Calculated properties

compound  symmetry  case  theory  remark  result
Cs2Te2  Pbam, #55  hole transport  HSE06 + spin-orbit coupling  -  thermoelectric power (TEP) at 600 K with doping of 1e+18 per cubic centimetre 645 μV/K; thermoelectric power (TEP) at 600 K with doping of 1e+19 per cubic centimetre 448 μV/K; thermoelectric power (TEP) at 600 K with doping of 1e+20 per cubic centimetre 263 μV/K; thermoelectric power (TEP) at 600 K with doping of 1e+21 per cubic centimetre 132 μV/K
monoclinic BaBiO3  C2/m, #12  electron transport  HSE06 + spin-orbit coupling  -  thermoelectric power (TEP) at 600 K with doping of 1e+18 per cubic centimetre -436 μV/K; thermoelectric power (TEP) at 600 K with doping of 1e+19 per cubic centimetre -280 μV/K; thermoelectric power (TEP) at 600 K with doping of 1e+20 per cubic centimetre -130 μV/K
cubic double perovskite Ba2BiO6Sb  -  electron transport  HSE06 + spin-orbit coupling  -  thermoelectric power (TEP) at 600 K with doping of 1e+18 per cubic centimetre -580 μV/K; thermoelectric power (TEP) at 600 K with doping of 1e+19 per cubic centimetre -382 μV/K; thermoelectric power (TEP) at 600 K with doping of 1e+20 per cubic centimetre -197 μV/K; thermoelectric power (TEP) at 600 K with doping of 1e+21 per cubic centimetre -68 μV/K
ε-S3Tm2  -  hole transport  r²SCAN + spin-orbit coupling  -  thermoelectric power (TEP) at 600 K with doping of 1e+18 per cubic centimetre 675 μV/K; thermoelectric power (TEP) at 600 K with doping of 1e+19 per cubic centimetre 478 μV/K; thermoelectric power (TEP) at 600 K with doping of 1e+20 per cubic centimetre 289 μV/K; thermoelectric power (TEP) at 600 K with doping of 1e+21 per cubic centimetre 144 μV/K
AlSeSi  R-3m, #166  hole transport  r²SCAN + spin-orbit coupling  -  thermoelectric power (TEP) at 600 K with doping of 1e+18 per cubic centimetre 572 μV/K; thermoelectric power (TEP) at 600 K with doping of 1e+19 per cubic centimetre 374 μV/K; thermoelectric power (TEP) at 600 K with doping of 1e+20 per cubic centimetre 190 μV/K; thermoelectric power (TEP) at 600 K with doping of 1e+21 per cubic centimetre 70 μV/K
Ca2BN2F  Pnma  electrons  HSE06 + spin-orbit coupling  -  thermoelectric power (TEP) at 600 K with doping of 1e+18 per cubic centimetre -540 μV/K; thermoelectric power (TEP) at 600 K with doping of 1e+19 per cubic centimetre -347 μV/K; thermoelectric power (TEP) at 600 K with doping of 1e+20 per cubic centimetre -190 μV/K; thermoelectric power (TEP) at 600 K with doping of 1e+21 per cubic centimetre -85 μV/K
PRuSb  Pmn2_1, #31  electron transport  r²SCAN + spin-orbit coupling  The undoped crystal's own electrons and holes change the coefficient by 10 μV/K or more up to 10¹⁸ per cm³ at 300 K, up to 10²⁰ at 600 K and up to 10²⁰ at 900 K, and the second set's often at heavier doping and lower temperature too. Those values hang on the gap, and on giving electrons and holes the same relaxation time. r2SCAN usually makes a gap too narrow. HSE06 gives these bands a gap of 0.61 eV  thermoelectric power (TEP) at 600 K with doping of 1e+18 per cubic centimetre -22 μV/K; thermoelectric power (TEP) at 600 K with doping of 1e+19 per cubic centimetre -135 μV/K; thermoelectric power (TEP) at 600 K with doping of 1e+20 per cubic centimetre -231 μV/K; thermoelectric power (TEP) at 600 K with doping of 1e+21 per cubic centimetre -95 μV/K
CuGaTeSe  Cc  electrons  r²SCAN + spin-orbit coupling  The undoped crystal's own electrons and holes change the coefficient by 10 μV/K or more up to 10¹⁸ per cm³ at 900 K, and the second set's often at heavier doping and lower temperature too. Those values hang on the gap, and on giving electrons and holes the same relaxation time. r2SCAN usually makes a gap too narrow. HSE06 gives these bands a gap of 1.26 eV  thermoelectric power (TEP) at 600 K with doping of 1e+18 per cubic centimetre -284 μV/K; thermoelectric power (TEP) at 600 K with doping of 1e+19 per cubic centimetre -134 μV/K; thermoelectric power (TEP) at 600 K with doping of 1e+20 per cubic centimetre -104 μV/K
C8H16Au2N8Zn  C2/m  holes  r²SCAN + spin-orbit coupling  -  thermoelectric power (TEP) at 600 K with doping of 1e+18 per cubic centimetre 647 μV/K; thermoelectric power (TEP) at 600 K with doping of 1e+19 per cubic centimetre 448 μV/K; thermoelectric power (TEP) at 600 K with doping of 1e+20 per cubic centimetre 248 μV/K; thermoelectric power (TEP) at 600 K with doping of 1e+21 per cubic centimetre 29 μV/K
GeIn3O6  Cmc2_1, #36  hole transport  HSE06 + spin-orbit coupling  -  thermoelectric power (TEP) at 600 K with doping of 1e+18 per cubic centimetre -2 μV/K; thermoelectric power (TEP) at 600 K with doping of 1e+19 per cubic centimetre -2 μV/K; thermoelectric power (TEP) at 600 K with doping of 1e+20 per cubic centimetre -3 μV/K; thermoelectric power (TEP) at 600 K with doping of 1e+21 per cubic centimetre -6 μV/K
matlockite-type ClOSm  -  hole transport  r²SCAN + spin-orbit coupling  -  thermoelectric power (TEP) at 600 K with doping of 1e+18 per cubic centimetre 820 μV/K; thermoelectric power (TEP) at 600 K with doping of 1e+19 per cubic centimetre 622 μV/K; thermoelectric power (TEP) at 600 K with doping of 1e+20 per cubic centimetre 424 μV/K; thermoelectric power (TEP) at 600 K with doping of 1e+21 per cubic centimetre 235 μV/K
Ge7Si25  P1, #1  hole transport  r²SCAN + spin-orbit coupling  The undoped crystal's own electrons and holes change the coefficient by 10 μV/K or more up to 10¹⁹ per cm³ at 900 K, and the second set's often at heavier doping and lower temperature too. Those values hang on the gap, and on giving electrons and holes the same relaxation time. r2SCAN usually makes a gap too narrow. HSE06 gives these bands a gap of 1.04 eV  thermoelectric power (TEP) at 600 K with doping of 1e+18 per cubic centimetre 578 μV/K; thermoelectric power (TEP) at 600 K with doping of 1e+19 per cubic centimetre 390 μV/K; thermoelectric power (TEP) at 600 K with doping of 1e+20 per cubic centimetre 204 μV/K; thermoelectric power (TEP) at 600 K with doping of 1e+21 per cubic centimetre 60 μV/K